* K2MoOBr5 (I4mm): mBEEF (remark: another spin order may be lower) total magnetization per formula unit 1.00 μB
* ErHSe (P-6m2): DFT-r2SCAN (remark: 4f moments left out) total magnetization per formula unit 0.00 μB
* L12 CoPt3: AM05 total magnetization per formula unit 2.79 μB
* 3R-moly disulfide (R3m): HSE06+D3 total magnetization per formula unit 0.00 μB
* ThSeS (P42/mmc): DFT-HSE06 total magnetization per formula unit 0.00 μB
* AgHf2O3(BO3) (C2/c): DFT-r2SCAN total magnetization per formula unit 0.00 μB
* Be(H2PO2)2 (beryllium phosphinate) (I-42d): r²SCAN+rVV10 total magnetization per formula unit 0.00 μB
* CaCdFe2Ge4O12 (C2): TM total magnetization per formula unit 0.00 μB
* K2EuSiSe5 (P2_1/c): HSEsol total magnetization per formula unit 7.00 μB
* Ni2CoSn (F-43m): DFT-r2SCAN (remark: another spin order may be lower) total magnetization per formula unit 2.24 μB
* Pd2Ni5 (Immm): DFT-PBE (remark: another spin order may be lower) total magnetization per formula unit 4.12 μB
* SiC (carborundum) (Cm): DFT-PBE total magnetization per formula unit 0.00 μB
* VSn4 (I-42m): optPBE-vdW total magnetization per formula unit 0.00 μB
* CuCoPtNi (Pmmm): DFT-PBEsol (remark: another spin order may be lower) total magnetization per formula unit 2.89 μB
* LaFeO3 (lanthanum iron oxide) (Pm-3m): PBE+U (remark: another spin order may be lower) total magnetization per formula unit 5.00 μB
* VMoO5 (vanadyl molybdate) (P4/n): revTPSS total magnetization per formula unit 1.00 μB